Cs6SrBr8 (R-3) by r2SCAN+rVV10 → atomic volume 43.2 Å3/atom
HfNa8P4 (Fd-3m, #227) by r²SCAN → energy above hull (E_hull) 0.0 meV per atom, E_coh per atom 2.85 eV/atom, ρ 2.58 g/cm³, energy of formation including the spin-orbit interaction -0.658 eV/atom